DFT results

Compound & Space group & Case & Theory & Remark & Result \\
\hline
NiAl$_3$:Co,Sb (2 Co_Ni per 8 Ni sites, 7 Sb_Al per 24 Al sites) & - & - & DFT (r2SCAN) & it fails the test of stability & volume change on forming from the elements -10.20 %; heat of formation -0.1964 eV/atom; energy above competing phases 0.2757 eV/atom \\
amorphous TiO$_2$–HfO$_2$ (73 mol% TiO$_2$, 27 mol% HfO$_2$) & - & - & r2SCAN+rVV10 & a learned potential made the glass & vibrational entropy at 300 K 2.14 k_B per atom; zero-point energy 73.3 meV/atom \\
K2SrZn2O4 & C2/m & - & DFT (r2SCAN) & - & isochoric heat capacity (50 K) 49.5 J/(mol K); isochoric heat capacity (100 K) 111.6 J/(mol K); isochoric heat capacity (200 K) 171.9 J/(mol K); isochoric heat capacity (298 K) 195.3 J/(mol K); isochoric heat capacity (600 K) 216.0 J/(mol K); isochoric heat capacity (1000 K) 221.4 J/(mol K) \\
monoclinic MgSnSb & Cm & - & r2SCAN+rVV10 & - & energy above hull 77 meV/atom; cohesive energy 2.89 eV/atom; states at Fermi level 0.03 per eV per atom; unenhanced Sommerfeld coefficient 0.24 mJ/(mol K²); density 4.59 g/cm³; formation energy with spin-orbit coupling -0.200 eV/atom \\
rhombohedral PdPt$_2$Cu$_6$ & R$\bar{3}$m & - & DFT (r2SCAN) & - & energy above hull 78 meV/atom; cohesive energy 4.39 eV/atom; states at Fermi level 0.37 per eV per atom; unenhanced Sommerfeld coefficient 7.83 mJ/(mol K²); density 12.56 g/cm³; formation energy with spin-orbit coupling -0.068 eV/atom \\
Ba8Mg2Au & C2/m & - & DFT (r2SCAN) & - & energy above hull 37 meV/atom; cohesive energy 2.25 eV/atom; states at Fermi level 0.81 per eV per atom; unenhanced Sommerfeld coefficient 20.9 mJ/(mol K²); density 4.19 g/cm³; formation energy with spin-orbit coupling -0.149 eV/atom \\
orthorhombic La$_{11}$Zn$_4$In$_9$ & Cmmm & - & DFT (r2SCAN) & - & energy above hull 33 meV/atom; cohesive energy 3.51 eV/atom; states at Fermi level 0.58 per eV per atom; unenhanced Sommerfeld coefficient 32.9 mJ/(mol K²); density 6.84 g/cm³ \\
orthorhombic MgNiGaO$_4$ & Imma & - & PBEsol+DMFT & - & electronic heat capacity coefficient γ 27.300 mJ/(mol K²) \\
tetragonal Mn$_4$Pt$_{15}$Zn & P4/mmm & - & DFT (r2SCAN) & - & energy above hull 0.0 meV/atom; cohesive energy 5.47 eV/atom; states at Fermi level 0.75 per eV per atom; unenhanced Sommerfeld coefficient 35.2 mJ/(mol K²); density 17.9 g/cm³; formation energy with spin-orbit coupling -0.464 eV/atom \\
hexagonal CuSnP & P$\bar{6}$m2 & - & DFT (r2SCAN) & - & energy above hull 181 meV/atom; cohesive energy 3.43 eV/atom; states at Fermi level 0.23 per eV per atom; unenhanced Sommerfeld coefficient 1.62 mJ/(mol K²); density 6.24 g/cm³; formation energy with spin-orbit coupling 0.086 eV/atom \\
rhombohedral PuMgSbI & R$\bar{3}$m & - & r2SCAN+rVV10 & - & cohesive energy 3.38 eV/atom; states at Fermi level 0.45 per eV per atom; unenhanced Sommerfeld coefficient 4.24 mJ/(mol K²); density 6.43 g/cm³; formation energy with spin-orbit coupling -0.878 eV/atom \\
tetragonal Y$_4$Mg & I4/mmm & - & DFT (r2SCAN) & - & energy above hull 27 meV/atom; cohesive energy 3.66 eV/atom; states at Fermi level 0.86 per eV per atom; unenhanced Sommerfeld coefficient 10.20 mJ/(mol K²); density 4.05 g/cm³ \\
Ti5Zn4Al & P4/mmm & (110) surface, 4.0 Å film & PBEsol+DMFT & - & electronic heat capacity coefficient γ 117.0 mJ/(mol K²) \\
trigonal BaPdIrO$_6$ & P312 & - & DFT (r2SCAN) & - & isochoric heat capacity (50 K) 36.0 J/(mol K); isochoric heat capacity (100 K) 74.7 J/(mol K); isochoric heat capacity (200 K) 134.1 J/(mol K); isochoric heat capacity (298 K) 170.1 J/(mol K); isochoric heat capacity (600 K) 207.9 J/(mol K); isochoric heat capacity (1000 K) 217.8 J/(mol K) \\
trigonal HfVSe$_2$S$_2$ & P$\bar{3}$m1 & SL with (m, n) = (2, 2) & PBEsol+DMFT & - & electronic heat capacity coefficient γ 45.972 mJ/(mol K²) \\
orthorhombic TaVRhPt & Pmmm & - & DFT (r2SCAN) & - & energy above hull 10 meV/atom; cohesive energy 6.55 eV/atom; states at Fermi level 0.56 per eV per atom; unenhanced Sommerfeld coefficient 5.28 mJ/(mol K²); density 14.72 g/cm³; formation energy with spin-orbit coupling -0.612 eV/atom \\
rhombohedral ordered In$_{0.5}$Al$_{0.5}$As & R3m & - & r2SCAN+rVV10 & - & isochoric heat capacity (50 K) 14.0 J/(mol K); isochoric heat capacity (100 K) 28.4 J/(mol K); isochoric heat capacity (200 K) 41.6 J/(mol K); isochoric heat capacity (298 K) 45.8 J/(mol K); isochoric heat capacity (600 K) 48.8 J/(mol K); isochoric heat capacity (1000 K) 49.4 J/(mol K) \\
orthorhombic Ca$_2$Pd$_2$Ag & Immm & - & DFT (r2SCAN) & - & vibrational entropy (50 K) 29.5 J/(mol K); vibrational entropy (100 K) 81.5 J/(mol K); vibrational entropy (200 K) 155.5 J/(mol K); vibrational entropy (298 K) 202.5 J/(mol K); vibrational entropy (600 K) 288.5 J/(mol K); vibrational entropy (1000 K) 351.5 J/(mol K) \\
AgZn2In2 & P4/mbm & - & DFT (r2SCAN) & - & energy above hull 115 meV/atom; cohesive energy 2.05 eV/atom; states at Fermi level 0.30 per eV per atom; unenhanced Sommerfeld coefficient 3.55 mJ/(mol K²); density 7.85 g/cm³ \\
trigonal NbMoGaC & P$\bar{3}$m1 & - & DFT (r2SCAN) & - & energy above hull 52 meV/atom; cohesive energy 6.00 eV/atom; states at Fermi level 0.46 per eV per atom; unenhanced Sommerfeld coefficient 4.36 mJ/(mol K²); density 8.12 g/cm³ \\
monoclinic RhAg$_2$Cu$_2$Al$_5$ & Cm & - & PBEsol+DMFT & - & electronic heat capacity coefficient γ 6.55 mJ/(mol K²) \\
tetragonal LaRhNiSnSb & P4/nmm & - & PBEsol+DMFT & - & electronic heat capacity coefficient γ 7.485 mJ/(mol K²) \\
rhombohedral ordered K$_{0.25}$Li$_{0.75}$BO$_2$ & R$\bar{3}$ & - & DFT (r2SCAN) & - & vibrational entropy (50 K) 2.4 J/(mol K); vibrational entropy (100 K) 10.8 J/(mol K); vibrational entropy (200 K) 31.2 J/(mol K); vibrational entropy (298 K) 50.8 J/(mol K); vibrational entropy (600 K) 100.4 J/(mol K); vibrational entropy (1000 K) 145.6 J/(mol K) \\
tetragonal Hf$_2$ZrAg & P4/mmm & - & DFT (r2SCAN) & - & energy above hull 70 meV/atom; cohesive energy 5.34 eV/atom; states at Fermi level 0.72 per eV per atom; unenhanced Sommerfeld coefficient 6.80 mJ/(mol K²); density 10.95 g/cm³; formation energy with spin-orbit coupling -0.017 eV/atom \\